We ran r²SCAN on Mg4CuGa [I422] and found that its shear modulus G is 20.5 GPa, its Young's modulus is 55.0 GPa, its transverse contraction ratio is 0.34, its density is 3.38 g/cm3, its K is 56.8 GPa and its universal elastic anisotropy (A_U) is 2.6.